Simulation summary

| Formula | Space group | Method | Result |
|---|---|---|---|
| pyrochlore Y$_2$Ti$_2$O$_7$ | Fd$\bar{3}$m, #227 | r²SCAN | volume of the unit cell (Z = 8) 1029 Å³ |
| CaNi(CN)$_2$ | Cm, #8 | r²SCAN+rVV10 | volume of the unit cell (Z = 2) 165.0 Å³ |
| RbNa$_2$P | Pmmn, #59 | GGA-PBEsol | volume of the unit cell (Z = 2) 234.7 Å³; volume per atom 29.34 Å³ |
| CsMgScSe$_3$ | P2$_1$/m, #11 | r²SCAN+rVV10 | volume of the unit cell 359.0 Å³; number of formula units Z 2 |
| Pb$_3$Zn$_2$STe$_4$ | R3m, #160 | PET-MAD-S 1.6 (machine-learned potential) | volume of the unit cell (hexagonal axes, Z = 3) 918.7 Å³; volume per atom 30.62 Å³ |
| CdZnTe2 | P3m1 | rev-vdW-DF2 | volume of the unit cell 131.6 Å³; number of atoms in the cell 4 |
| Ni$_2$InGe | Fm$\bar{3}$m, #225 | r²SCAN | volume of the unit cell 222.2 Å³; number of formula units Z 4 |
| ScAlV2O8 | I-4m2 | TM | volume of the unit cell (24 atoms) 264.6 Å³ |
| NaInSnO$_4$ | Pmc2$_1$, #26 | HSE | volume of the unit cell (28 atoms) 343.8 Å³ |
| δ-NbN | - | r²SCAN | volume of the unit cell 85.81 Å³; number of atoms in the cell 8 |
| stannite Cu$_2$HgGeTe$_4$ | - | r²SCAN | volume of the unit cell 458.7 Å³; number of formula units Z 2 |
| YNbF$_6$ | C2/m, #12 | r²SCAN | volume of the unit cell (Z = 4) 534.7 Å³; volume per atom 16.71 Å³ |